Within DFT (r2SCAN), Ca$_2$RhIrZn (Imm2) is found to have a Rh local moment of 0.34 Bohr magnetons and an Ir local moment of 0.28 Bohr magnetons.